First-principles data

Q: What does r2SCAN+rVV10 give for AgCu2NbSe4 (P-42m)?
A: The highest phonon frequency is 313 cm-1, the highest longitudinal phonon frequency at gamma is 313 cm-1, the mean phonon frequency is 156 cm-1, the Debye temperature of the mean phonon frequency is 299 K, the widest phonon gap is 55 cm-1 and the zero point energy is 28.9 meV/atom.

Task: estimate the HSE06 result for magnesium zirconium nitride (MgZrN2) (I41/amd).
Answer: calculated band gap 1.60 eV

Task: estimate the r2SCAN result for hafnium vanadium antimonide (Hf6VSb2) (P-62m).
Answer: magnetisation 0.062 T and spin polarisation at Fermi level 30 %

Task: estimate the r2SCAN result for hafnium zinc carbide (Hf2ZnC) (R3m).
Answer: volume 16.4 Å³ per atom

Task: estimate the r2SCAN result for InNpO4(OH)2 (P-1).
Answer: hole mass (at 14° from [01−1]) 1.4 m_e, hole mass (at 15° from a) 3.4 m_e and hole mass (at 18° from [1−1−1]) 4.3 m_e

Task: estimate the r2SCAN result for L12 YIn3.
Answer: phonon-limited resistivity at 300 K along the best direction in r2SCAN, with any correction for spin-orbit coupling 13.45 μΩ cm

Task: estimate the r2SCAN result for BaGe2O5 (barium digermanate) (Cmce) (at 600 K).
Answer: median free path (heat carriers) 16 nm, median speed (heat carriers) 2.7 km/s and median lifetime (heat carriers) 4.9 ps

Task: estimate the r2SCAN+rVV10 result for K2B2Se7 (C2/c) (remark: without LO-TO splitting).
Answer: top optical phonon 669 cm⁻¹